## YNiP (space group P63/mmc)
r2SCAN meta-GGA results
density: 5.87 g/cm³
cohesive energy: 5.39 eV/atom
states at Fermi level: 0.47 per eV per atom

## alpha-SnCN2H5I3 (space group Amm2, orthorhombic), +3% axial strain along [010] at fixed cross-section
PBEsol+D3(BJ) results
hole mass (harmonic mean over directions): 0.104 m_e

## half-Heusler TiNiSb
r2SCAN meta-GGA results
share of sunlight that a flat surface absorbs: 57 %
plasmonic quality −ε1/ε2 at 555 nm: 0.00
reflectance at 555 nm: 47 %
transmittance of daylight through a film 10 nm thick: 24 %
contrast of the reflectance between polarisations at 555 nm: 1 points
ratio of the second-greatest to the greatest of the three principal plasma energies: 1

## Sr2BiNbO6 (space group R3, rhombohedral)
r2SCAN meta-GGA results
formation energy: -2.68 eV per atom